First-principles data

- LiGaO2 (I-42d), ion: Li, by: vacancy: the learned potential PET-MAD (on structures that it relaxed and DFT didn't) E_m for Li vacancy migration (ML potential) 0.77 eV, E_m(V_Li) for 3D percolation (MLIP) 0.77 eV
- orthorhombic Li₂GeO₃ (lithium metagermanate) (Pnma, No. 62), ion: Li, by: vacancy: the learned potential PET-MAD (on structures that it relaxed and DFT didn't) E_m for Li vacancy migration (ML potential) 0.20 eV, E_m(V_Li) for 3D percolation (MLIP) 1.02 eV